ZnAsF₅ (C2/c), oxygen-on-fluorine substitution (O_F), 8f lattice site located at 0.22, 0.42, 0.46 | HSE | (−/+) defect level above the top of the valence band: 2.59 eV | (−/+) defect level below the bottom of the conduction band: 3.95 eV
LiNbO3-type ZnTiO₃ (R3c), native oxygen interstitial (Oᵢ) | r2SCAN with HSE06 band edges | (+/2+) defect level above the top of the valence band: 0.63 eV | (+/2+) defect level below the bottom of the conduction band: 3.94 eV | (0/+) defect level above the top of the valence band: 1.21 eV | (0/+) defect level below the bottom of the conduction band: 3.35 eV | (2−/0) defect level above the top of the valence band: 2.34 eV | (2−/0) defect level below the bottom of the conduction band: 2.23 eV
Bi2Si2O7 (C2/m), Pb on Bi's site | r2SCAN with HSE06 band edges | (0/+) defect level above the top of the valence band: 0.84 eV | (0/+) defect level below the bottom of the conduction band: 2.64 eV | (−/0) defect level above the top of the valence band: 0.95 eV | (−/0) defect level below the bottom of the conduction band: 2.53 eV
Rb₂Pd₃Se₄ (Fddd), rubidium-site vacancy (V_Rb) | HSE | (−/0) defect level above the top of the valence band: 0.25 eV | (−/0) defect level below the bottom of the conduction band: 1.38 eV
Ba2LaTaO6 (C2/m), Zr on La's site | r2SCAN with HSE06 band edges (remark: further charges may be stable) | (0/+) defect level above the top of the valence band: 4.95 eV
YVO₄ (Cmcm), zirconium-on-yttrium substitution (Zr_Y) | r2SCAN with HSE06 band edges (remark: further charges may be stable) | (0/+) defect level above the top of the valence band: 3.73 eV | (0/+) defect level below the bottom of the conduction band: 1.15 eV
Ca₄GeN₄ (P2₁/c), native nitrogen interstitial (Nᵢ) | HSE (remark: further charges may be stable) | (2+/3+) defect level above the top of the valence band: 0.25 eV | (2+/3+) defect level below the bottom of the conduction band: 2.20 eV | (+/2+) defect level above the top of the valence band: 0.34 eV | (+/2+) defect level below the bottom of the conduction band: 2.11 eV | (0/+) defect level above the top of the valence band: 1.30 eV | (0/+) defect level below the bottom of the conduction band: 1.16 eV
As2SO6 (P21212), Cr on As's site | HSE | (0/+) defect level above the top of the valence band: 0.55 eV | (0/+) defect level below the bottom of the conduction band: 5.24 eV | (−/0) defect level above the top of the valence band: 3.26 eV | (−/0) defect level below the bottom of the conduction band: 2.53 eV | (3−/−) defect level above the top of the valence band: 4.98 eV | (3−/−) defect level below the bottom of the conduction band: 0.82 eV
BaGe2 (Pnma), Ge vacancy, site 4c at 0.42 0.25 0.59 | DD-RSH-CAM | (+/2+) defect level above the top of the valence band: 0.14 eV | (+/2+) defect level below the bottom of the conduction band: 0.83 eV | (0/+) defect level above the top of the valence band: 0.43 eV | (0/+) defect level below the bottom of the conduction band: 0.54 eV | (−/0) defect level above the top of the valence band: 0.87 eV | (−/0) defect level below the bottom of the conduction band: 0.10 eV
Al2(CN2)3 (R-3c), interstitial H | HSE | (−/+) defect level above the top of the valence band: 2.62 eV | (−/+) defect level below the bottom of the conduction band: 1.55 eV
olivine-type Ca₂GeO₄, aluminum-on-germanium substitution (Al_Ge) | HSE (remark: further charges may be stable) | (0/+) defect level above the top of the valence band: 0.87 eV | (0/+) defect level below the bottom of the conduction band: 4.62 eV | (−/0) defect level above the top of the valence band: 1.37 eV | (−/0) defect level below the bottom of the conduction band: 4.12 eV
CuBeGaSe₃ (Cm), vanadium-on-copper substitution | r2SCAN with HSE06 band edges (remark: further charges may be stable) | (+/2+) defect level above the top of the valence band: 0.06 eV | (+/2+) defect level below the bottom of the conduction band: 1.74 eV | (0/+) defect level above the top of the valence band: 1.35 eV | (0/+) defect level below the bottom of the conduction band: 0.45 eV | (2−/0) defect level above the top of the valence band: 1.79 eV | (2−/0) defect level below the bottom of the conduction band: 0.01 eV
AcBi3S6 (P21/m), Bi on S's site, site 2e at 0.1 0.25 0.93 | HSE (remark: further charges may be stable) | (0/3+) defect level above the top of the valence band: 0.65 eV | (0/3+) defect level below the bottom of the conduction band: 1.39 eV | (−/0) defect level above the top of the valence band: 0.76 eV | (−/0) defect level below the bottom of the conduction band: 1.27 eV
ordered ZnGe₀.₅Si₀.₅P₂ (I4̄), oxygen-on-phosphorus substitution (O_P) | r2SCAN with HSE06 band edges | (0/+) defect level above the top of the valence band: 0.88 eV | (0/+) defect level below the bottom of the conduction band: 1.01 eV | (−/0) defect level above the top of the valence band: 0.99 eV | (−/0) defect level below the bottom of the conduction band: 0.90 eV
wurtzite AlN (P6₃mc), zinc-on-aluminum substitution (Zn_Al) | HSE (remark: further charges may be stable) | (0/+) defect level above the top of the valence band: 0.17 eV | (0/+) defect level below the bottom of the conduction band: 5.43 eV | (−/0) defect level above the top of the valence band: 0.93 eV | (−/0) defect level below the bottom of the conduction band: 4.67 eV [measured: AlN (wurtzite, P63mc): defect level above the valence band 740 meV (film, for Zn, acceptor, photoluminescence)]
ordered Cd₀.₅Zn₀.₅Se (R3m), aluminum-on-zinc substitution (Al_Zn) | r2SCAN+rVV10 with HSE06 band edges | (0/+) defect level above the top of the valence band: 1.71 eV | (0/+) defect level below the bottom of the conduction band: 0.02 eV
a-O-Sc (40 at.% Sc, balance O), aluminum-on-scandium substitution (Al_Sc), average over sites | HSE (remark: this method failed its lab check; a learned potential made the glass; the carrier often lies away from the defect) | (0/+) defect level above the top of the valence band: 0.97 eV | (0/+) defect level below the bottom of the conduction band: 4.51 eV | (−/0) defect level above the top of the valence band: 5.04 eV | (−/0) defect level below the bottom of the conduction band: 0.44 eV
ε-MoO₃, native oxygen interstitial (Oᵢ) | r2SCAN+rVV10 with HSE06 band edges | (0/+) defect level above the top of the valence band: 1.75 eV | (0/+) defect level below the bottom of the conduction band: 1.54 eV | (2−/0) defect level above the top of the valence band: 2.85 eV | (2−/0) defect level below the bottom of the conduction band: 0.44 eV
InSiTe (R-3m), As on Te's site | HSE | (−/0) defect level above the top of the valence band: 0.03 eV | (−/0) defect level below the bottom of the conduction band: 0.87 eV
SrBi₂Ta₂O₉ (Aea2), bismuth-site vacancy (V_Bi) | r2SCAN with HSE06 band edges (remark: By its imaginary polar vibration the perfect crystal would distort at 0 K, and these numbers are for the undistorted form) | (+/2+) defect level above the top of the valence band: 0.98 eV | (+/2+) defect level below the bottom of the conduction band: 2.72 eV | (3−/+) defect level above the top of the valence band: 1.58 eV | (3−/+) defect level below the bottom of the conduction band: 2.12 eV
YSc3Se6 (P21/m), interstitial H | HSE | (0/+) defect level above the top of the valence band: 1.14 eV | (0/+) defect level below the bottom of the conduction band: 0.03 eV
SrGa₂O₄ (P2₁), gallium-site vacancy (V_Ga), Wyckoff position 2a (0.29, 0.33, 0.81) | r2SCAN with HSE06 band edges | (2+/3+) defect level above the top of the valence band: 0.41 eV | (2+/3+) defect level below the bottom of the conduction band: 4.40 eV | (+/2+) defect level above the top of the valence band: 1.38 eV | (+/2+) defect level below the bottom of the conduction band: 3.43 eV | (0/+) defect level above the top of the valence band: 1.76 eV | (0/+) defect level below the bottom of the conduction band: 3.05 eV
Ca₃SbBO₃ (P6₃/mmc), silicon-on-boron substitution (Si_B) | DD-RSH-CAM | (0/+) defect level above the top of the valence band: 1.48 eV | (0/+) defect level below the bottom of the conduction band: 1.97 eV | (−/0) defect level above the top of the valence band: 2.16 eV | (−/0) defect level below the bottom of the conduction band: 1.28 eV
Ba3Ca2Si2N6 (C2/c), Al on Si's site | r2SCAN with HSE06 band edges | (−/0) defect level above the top of the valence band: 0.63 eV | (−/0) defect level below the bottom of the conduction band: 2.00 eV
beta-CaB₄O₇, boron-site vacancy (V_B), crystallographic site 4b, atomic coordinates (0.25, 0.82, 0.02) | r2SCAN with HSE06 band edges (remark: further charges may be stable) | (2+/3+) defect level above the top of the valence band: 0.30 eV | (2+/3+) defect level below the bottom of the conduction band: 8.28 eV | (+/2+) defect level above the top of the valence band: 0.97 eV | (+/2+) defect level below the bottom of the conduction band: 7.62 eV | (−/+) defect level above the top of the valence band: 1.78 eV | (−/+) defect level below the bottom of the conduction band: 6.81 eV
Cu₂MgO₄ (I4₁/a), chromium-on-magnesium substitution (Cr_Mg) | r2SCAN with HSE06 band edges (remark: further charges may be stable) | (+/2+) defect level above the top of the valence band: 1.71 eV | (+/2+) defect level below the bottom of the conduction band: 0.41 eV
a-O-Y (40 at.% Y, balance O), gadolinium-on-yttrium substitution (Gd_Y), average over sites | HSE (remark: this method failed its lab check; a learned potential made the glass; the carrier often lies away from the defect) | (−/0) defect level above the top of the valence band: 4.80 eV | (−/0) defect level below the bottom of the conduction band: 0.39 eV
La₃NbO₇ (Cmcm), oxygen-site vacancy (V_O), Wyckoff site 16h, x = 0.12, y = 0.31, z = 0.53 | HSE (remark: further charges may be stable; The perfect crystal gains by a distortion that a defect or a carrier set off in another calculation, so it is probably unstable at 0 K, and these numbers are for the undistorted form) | (+/2+) defect level above the top of the valence band: 3.79 eV | (+/2+) defect level below the bottom of the conduction band: 0.56 eV
GeSe₂ (Fdd2), germanium-site vacancy (V_Ge), Wyckoff position 8a (0, 0, 0) | r2SCAN+rVV10 with HSE06 band edges (remark: further charges may be stable; From another starting structure this defect rearranged the whole cell, so a lower form exists, its energies are upper limits, and its levels may be wrong) | (+/2+) defect level above the top of the valence band: 0.48 eV | (+/2+) defect level below the bottom of the conduction band: 2.00 eV | (0/+) defect level above the top of the valence band: 0.52 eV | (0/+) defect level below the bottom of the conduction band: 1.96 eV | (2−/0) defect level above the top of the valence band: 1.98 eV | (2−/0) defect level below the bottom of the conduction band: 0.50 eV
Ba₃Sb₂S₇ (C2/c), antimony-site vacancy (V_Sb), 8f lattice site located at 0.23, 0.03, 0.99 | HSE (remark: further charges may be stable) | (−/+) defect level above the top of the valence band: 1.50 eV | (−/+) defect level below the bottom of the conduction band: 1.28 eV
Ag₂CdSiTeSe₃ (Cm), indium-on-cadmium substitution (In_Cd) | r2SCAN+rVV10 with HSE06 band edges (remark: further charges may be stable) | (−/+) defect level above the top of the valence band: 1.10 eV | (−/+) defect level below the bottom of the conduction band: 0.11 eV
alpha-quartz GeO₂, complex of a phosphorus-on-germanium substitution and a hafnium-on-germanium substitution (P_Ge–Hf_Ge) | HSE (remark: the host may rearrange around Hf_Ge–P_Ge(-1)) | (−/+) defect level above the top of the valence band: 5.12 eV | (−/+) defect level below the bottom of the conduction band: 0.35 eV